Computed values

| compound | space group | functional | remark | bulk-to-shear modulus ratio | longitudinal acoustic velocity [km s⁻¹] | shear-wave speed c_s [km s⁻¹] | mean sound velocity v_m [km s⁻¹] | T_D [K] | minimum lattice thermal conductivity [W m-1 K-1] |
|---|---|---|---|---|---|---|---|---|---|
| SrPd4Au2 | I4/mmm | r2SCAN meta-GGA | metallic, and in good metals electrons carry most of the heat | 3.26 | 3.85 | 1.80 | 2.02 | 229 | 0.60 |
| gallium bismide | #11 | r2SCAN+rVV10 | metallic, and in good metals electrons carry most of the heat | 7.25 | 2.61 | 0.89 | 1.01 | 102 | 0.28 |
| C15H24Cl2FeN24O8 | R3 | r2SCAN+rVV10 | - | 3.80 | 3.34 | 1.47 | 1.66 | 233 | 0.78 |
| lead(II) zirconate | #14 | r2SCAN meta-GGA | - | 2.23 | 4.38 | 2.32 | 2.59 | 313 | 0.82 |
| SnIrTe | #4 | r2SCAN meta-GGA | - | 1.61 | 4.46 | 2.60 | 2.89 | 303 | 0.67 |
| Mn2PdPt9 | #123 | r2SCAN meta-GGA | metallic, and in good metals electrons carry most of the heat | 2.76 | 4.36 | 2.16 | 2.42 | 292 | 0.79 |
| YMnGaO5 | #55 | r2SCAN+U | - | 1.99 | 7.51 | 4.12 | 4.59 | 616 | 1.8 |
| Ir4ZnB3 | Pmmm | r2SCAN meta-GGA | metallic, and in good metals electrons carry most of the heat | 2.97 | 5.03 | 2.43 | 2.73 | 360 | 1.1 |